DFT results

compound & symmetry & method & remark & mixing energy relative to Ag₂CdGeSeTe₃ and Ag₂CdGeSTe₃ in the Ama2 structure [meV/atom] \\
\hline
Ag4Cd2Ge2SeSTe6 & Pm & vdW-DF-cx & doubtful: it includes the strain energy of another functional's geometry & -0.893 \\